Computed values

Formula  Symmetry  Theory  Result  measured
paraelectric SbSI  Pnma  optB86b-vdW  density 5.02 g/cm³  density 5.33 g/cm³ (308 K, X-ray)
orthorhombic PbLa2S4  No. 17  r²SCAN+rVV10  density 6.03 g/cm³; energy above competing phases 2 meV/atom; cohesive energy 5.41 eV/atom  -
hexagonal Li2BaSrBi2  No. 187  r²SCAN+rVV10  density 5.86 g/cm³; energy above competing phases 6 meV/atom; cohesive energy 3.10 eV/atom  -
orthorhombic Ti2Ni  No. 65  r²SCAN  density 5.99 g/cm³; energy above competing phases 39 meV/atom; cohesive energy 4.92 eV/atom; states at Fermi level 0.93 per eV per atom  -
monoclinic KVMoO6  No. 8  r²SCAN  density 3.57 g/cm³; energy above competing phases 13 meV/atom; cohesive energy 5.47 eV/atom  -
tetragonal Al4CO4  No. 82  r²SCAN  density 2.91 g/cm³; energy above competing phases 73 meV/atom; cohesive energy 6.14 eV/atom  -
Li2CdSn  Fm-3m  r²SCAN  density 5.47 g/cm³; energy above competing phases 39 meV/atom; cohesive energy 2.19 eV/atom; states at Fermi level 0.30 per eV per atom  -
LiMgSb  Pnma  r²SCAN+rVV10  density 3.61 g/cm³; energy above competing phases 63 meV/atom; cohesive energy 2.70 eV/atom  -
hexagonal Na4(BO3)Cl  No. 187  GGA-PBE  density 2.16 g/cm³; energy above competing phases 136 meV/atom; cohesive energy 4.17 eV/atom  -
cubic Pt7Ag  No. 225  r²SCAN  density 19.83 g/cm³; energy above competing phases 6 meV/atom; cohesive energy 5.34 eV/atom; states at Fermi level 1.24 per eV per atom  -
hexagonal TlNiF3  No. 194  GGA-PBE  density 6.32 g/cm³; energy above competing phases 20 meV/atom; cohesive energy 3.77 eV/atom  -
cubic MoMn  No. 221  r²SCAN  density 8.82 g/cm³; energy above competing phases 226 meV/atom; cohesive energy 4.20 eV/atom; states at Fermi level 1.09 per eV per atom  -
cubic Cs2AgCoF6  No. 225  r²SCAN  density 5.35 g/cm³; cohesive energy 3.83 eV/atom  -
orthorhombic LiInF4  No. 60  r²SCAN  density 4.75 g/cm³; energy above competing phases -23 meV/atom; cohesive energy 4.20 eV/atom  -
tetragonal HoPt2Ge2  No. 129  GGA-PBE  density 12.48 g/cm³; energy above competing phases 24 meV/atom; states at Fermi level 0.60 per eV per atom  -
cubic HgRh2S4  No. 227  r²SCAN  density 6.67 g/cm³; energy above competing phases -26 meV/atom; cohesive energy 3.85 eV/atom  -
LaBeAl3  I4mm  r²SCAN  density 3.99 g/cm³; energy above competing phases 1 meV/atom; cohesive energy 4.09 eV/atom; states at Fermi level 0.24 per eV per atom  -
tetragonal Al3In  No. 139  r²SCAN  density 4.412 g/cm³; mean distance to the nearest neighbour 2.934 Å; lattice constant a 4.149 Å; lattice constant c 8.560 Å; mean distance from In to its 12 nearest neighbours 2.965 Å; mean distance from Al to its 12 nearest neighbours 2.965 Å  -
Zr2Tl  I4/mcm  r²SCAN  density 9.19 g/cm³; energy above competing phases 104 meV/atom; cohesive energy 4.56 eV/atom; states at Fermi level 0.94 per eV per atom  -
tetragonal BaPd2Ge2  No. 139  GGA-PBEsol  density 7.77 g/cm³; states at Fermi level 0.65 per eV per atom  -
tetragonal Ba2CrWO6  No. 139  r²SCAN+U  density 7.29 g/cm³  -
rhombohedral TlTa(BO3)2  No. 167  r²SCAN  density 6.35 g/cm³; energy above competing phases 14 meV/atom; cohesive energy 6.49 eV/atom  -
tetragonal RuOsIrBe  No. 99  r²SCAN  density 16.59 g/cm³; energy above competing phases 106 meV/atom; cohesive energy 6.53 eV/atom; states at Fermi level 0.71 per eV per atom  -
cubic AcH2  No. 225  r²SCAN  density 7.34 g/cm³; energy above competing phases -12 meV/atom; cohesive energy 3.42 eV/atom; states at Fermi level 0.29 per eV per atom  density 8.35 g/cm³ (fcc)
monoclinic YMoC  No. 12  r²SCAN  density 6.74 g/cm³; cohesive energy 5.99 eV/atom; states at Fermi level 0.559 per eV per atom  -
monoclinic AgTaI6  No. 15  r²SCAN+rVV10  density 5.76 g/cm³; cohesive energy 2.94 eV/atom  -
tetragonal Hf5Pd14  No. 83  r²SCAN  density 12.74 g/cm³; energy above competing phases 90 meV/atom; cohesive energy 5.48 eV/atom; states at Fermi level 0.15 per eV per atom  -
monoclinic Ac2MgZrO6  No. 14  GGA-PBEsol  density 8.14 g/cm³  -
cubic Na2MgRhH6  No. 225  r²SCAN  density 2.99 g/cm³; energy above competing phases 77 meV/atom; cohesive energy 2.65 eV/atom; states at Fermi level 0.13 per eV per atom  -
monoclinic LiNiSi2O6  No. 15  r²SCAN+U  density 3.67 g/cm³; energy above competing phases 62 meV/atom  -
rhombohedral Cr2V3Se6  No. 146  r²SCAN  density 5.73 g/cm³; cohesive energy 4.24 eV/atom  -
kyawthuite (BiSbO4)  -  r²SCAN  density 8.31 g/cm³; energy above competing phases -73 meV/atom; cohesive energy 4.21 eV/atom  -